DFT results

compound	symmetry	theory	result
YbSrF5	No. 15	r²SCAN shifted to the HSE06 gap	n(0) 1.47; ε_inf 2.15; n at 589 nm 1.47; long-wavelength birefringence 0.017; 589 nm birefringence 0.017; V-number 160
Cu4BaP10	No. 160	r²SCAN shifted to the HSE06 gap	n(0) 3.25; ε_inf 10.6; n at 589 nm 3.62; long-wavelength birefringence 0.051; 589 nm birefringence 0.023; direct optical absorption onset E_onset at 1 μm⁻¹ 0.97 eV